GeSi3 in P3m1
functional: GFN1-xTB (tight binding)
volume: 22.6 Å³/atom

orthorhombic SiSe2
functional: r2SCAN+rVV10
density-of-states mass of the electrons: 0.75 mₑ
electron mass in the lightest direction: 0.50 mₑ
electron mass in the heaviest direction: 1.52 mₑ
electrons' distance to the next band at their edge: 1.59 eV
density-of-states mass of the holes: 2.41 mₑ
hole mass in the lightest direction: 1.15 mₑ

Bi4O7 in P-1
functional: r2SCAN meta-GGA
electronic permittivity by r2SCAN: 6.16

Sr4Ca5Al8 in P-6m2
functional: r2SCAN meta-GGA
largest atomic moment: 0.11 μB
magnetisation: 0.01 T
size of the spin polarisation at Fermi level: 8 %
lead of parallel spins over the best other order: 7.2 meV per magnetic atom

Rb3MoI3Br3 in P63
functional: r2SCAN+rVV10
energy of formation: -1.27 eV/atom

Rb2Te5 in C2/m
functional: r2SCAN meta-GGA
bulk modulus: 15 GPa

zinc blende AlP in F-43m, (001) in-plane biaxial strain of +2%
functional: GW (G0W0@PBE)
calculated band gap: 2.08 eV
experiment: unstrained AlP (zincblende, F-43m): band gap 2.43 eV (300 K, indirect)

TmAuAl4Ge2 in R-3m
functional: r2SCAN meta-GGA
density: 6.62 g/cm³
energy above competing phases: -25 meV/atom
states at Fermi level: 0.17 per eV per atom